BaMoO3 [P63/mmc, hexagonal] / PBEsol+DMFT at 600 K, paramagnetic / DMFT mass enhancement 1/Z: 2.20 / DMFT Sommerfeld coefficient Cel/T per formula unit: 18.8 mJ/(mol K²) / largest instantaneous local magnetic moment along one axis from DMFT: 1.86 μ_B / largest long-time local moment (z component, paramagnetic DMFT): 0.97 μ_B / DMFT gap in the paramagnetic phase: 0.0 eV
perovskite CdVO3 [Pnma] / PBEsol+DMFT at 600 K, paramagnetic / DMFT mass enhancement 1/Z: 2.13 / DMFT Sommerfeld coefficient Cel/T per formula unit: 16.3 mJ/(mol K²) / largest instantaneous local magnetic moment along one axis from DMFT: 1.58 μ_B / largest long-time local moment (z component, paramagnetic DMFT): 0.62 μ_B / paramagnetic bandgap Eg calculated with DMFT: 0.0 eV